CGe2Si5 in Pmm2 was studied in MACE-MPA-0 (machine-learned potential) (remark: without LO-TO splitting), where its highest phonon wavenumber at q = 0 (without LO–TO splitting) equals 526 cm⁻¹.